Computed values

r²SCAN run on YMgB4 [Pbam] finished: maximum ρλ over the transport axes = 46.7 ×10⁻¹⁶ Ω m²
r²SCAN run on LaMgZn2Si2 [P-3m1] finished: maximum ρλ over the transport axes = 31.6 ×10⁻¹⁶ Ω m²
r²SCAN run on Zr4AuZn [P4/mmm] finished: maximum ρλ over the transport axes = 21.1 ×10⁻¹⁶ Ω m²
r2SCAN+rVV10 run on Ta2WTe6 [C2/m] finished: maximum ρλ over the transport axes = 113 ×10⁻¹⁶ Ω m²
r²SCAN run on Mg4Ni2GaAl [P-6m2] finished: maximum ρλ over the transport axes = 34.9 ×10⁻¹⁶ Ω m²
r²SCAN run on PuAlB4 [Pbam] finished: maximum ρλ over the transport axes = 501 ×10⁻¹⁶ Ω m²
r²SCAN run on ordered ScSe0.5S0.5 [P63/mmc] finished: maximum ρλ over the transport axes = 55.2 ×10⁻¹⁶ Ω m²
r2SCAN+rVV10 run on Y8AgGe3Te4 [R-3m] finished: maximum ρλ over the transport axes = 42.9 ×10⁻¹⁶ Ω m²
r²SCAN run on NbMoCo6 [P-6m2] finished: maximum ρλ over the transport axes = 22.3 ×10⁻¹⁶ Ω m², current spin polarisation P = -55 %
r²SCAN run on Ca2Cu3 [Cmce] finished: maximum ρλ over the transport axes = 24.1 ×10⁻¹⁶ Ω m²
r²SCAN run on YAg2 [I4/mmm] finished: maximum ρλ over the transport axes = 17.6 ×10⁻¹⁶ Ω m²
r²SCAN run on MgZn2-type TbOs2 finished: maximum ρλ over the transport axes = 12.3 ×10⁻¹⁶ Ω m²